With r2SCAN + SOC, we obtain for free carriers (electrons) in Sr2SiSe2S2 (P21/m) a highest power factor over relaxation time (300 K) of 7.3 ×10¹⁰ W/(m K² s), a highest power factor over relaxation time (600 K) of 21 ×10¹⁰ W/(m K² s) and a highest power factor over relaxation time (900 K) of 36 ×10¹⁰ W/(m K² s).

With hybrid DFT (HSE06), we obtain for MgCu2Ga (P4/mmm) (+1.2% shear strain between [100] and [001]) a density of states within about 0.2 eV of the Fermi level of 0.233 states/eV per atom, a mean Fermi velocity of 11.81 10⁵ m/s, an energy relative to the unstrained cell of 0.308 meV/atom and a shear stress of 0.679 GPa.

Calculations on strontium gold arsenide (Sr2AuAs) (Fm-3m) with hybrid DFT (HSE06) yield a calculated least direct gap of 1.11 eV, a calculated band gap with spin-orbit coupling of 0.72 eV and a calculated least direct gap with spin-orbit coupling of 0.82 eV.

Calculations on amorphous Sn-Hf-In-Mg-O (cation ratio Sn:Hf:In:Mg = 39:21:20:20) with r2SCAN+rVV10 (remark: a learned potential made the glass) yield a density of 6.904 g/cm³, a Young's modulus of 131.094 GPa, a mean coordination of the cations of 5.801, a mean bond length of 2.090 Å and a formation energy of -2.397 eV/atom.

Calculations on Al at the Zr position in Ruddlesden-Popper Ba2ZrO4 (in the growth that favours it most) with r2SCAN with HSE06 band edges (remark: further charges may be stable) yield a formation energy with Fermi level at valence band top (charge 0) of 1.38 eV and a formation energy with Fermi level at valence band top (charge -1) of 2.48 eV.

Calculations on calcium yttrium cobalt germanide (CaYCo4Ge4) (P4/mmm) with DFT (r2SCAN) (remark: The state that began with all its spins parallel has lost its moments, and lies 10 meV per spin above this order in r2SCAN, which is far less than parallel spins do in the model. So its spins don't follow the model, and none of these values can be relied on) yield a magnon bandwidth of 286 meV.

Calculations on Na2Ni3(PO4)2(OH)2 (C2/m) with r2SCAN+U yield a density of 3.82 g/cm³ and an energy above competing phases of -7 meV/atom.

With r2SCAN+U+rVV10, we obtain for CdMn2UO6 (R3) a density of 7.14 g/cm³ and an energy above competing phases of 34 meV/atom.

Calculations on F at the O position in AlTaO4 (aluminum tantalate) (I41md) (site 8b at 0 0.2 0.25) with r2SCAN with HSE06 band edges (remark: further charges may be stable) yield a zero phonon line (hole capture at charge 0) of 3.52 eV, a relaxation energy (hole capture at charge 0) of 1.07 eV, a mean phonon energy (hole capture at charge 0) of 79 meV, a lower bound on the Huang Rhys factor (hole capture at charge 0) of 13.6, a classical barrier to nonradiative capture (hole capture at charge 0) of 1.40 eV and an emission peak if radiative (hole capture at charge 0) of 2.45 eV.

With hybrid DFT (HSE06), we obtain for In7AlP8 (F-43m) a magnetic moment of 0.00 μB/atom.

Calculations on the Ti-Ru-Ir-Al compound TiRuIrAl (F-43m) (at 600 K) with DFT (r2SCAN) yield a median free path (heat carriers) of 30 nm, a median speed (heat carriers) of 3.1 km/s and a median lifetime (heat carriers) of 10 ps.

With DFT (r2SCAN), we obtain for the Cr-Co-Ir compound CrCoIr2 (Pmm2) a magnetisation of 0.071 T and a spin polarisation at Fermi level of -40 %.

With DFT (r2SCAN), we obtain for the Ni-Pd-Cu compound NiPd2Cu3 (P4/mmm) a magnetic moment of 0.00 μB/atom.

Calculations on MgAs2Te4 (R-3m) with HSE06+D3 yield a calculated least direct gap of 0.88 eV, a density of 6.29 g/cm³ and an energy above competing phases of 56 meV/atom.

Calculations on ordered Mg0.5Zn0.5Fe2O4 (R3m) with hybrid DFT (HSE06) yield a calculated band gap of 2.63 eV.

With DFT (r2SCAN), we obtain for NbV2Al (P4/mmm) a unscreened plasma energy of free electrons of 2.75 eV, a least unscreened plasma energy over polarisations of 2.55 eV, a lowest plasmon of 18.69 eV, a sunlight absorbed by an opaque piece of 44 %, a daylight through a 10 nm film of 16 % and a width of hyperbolic range of 0.00 eV.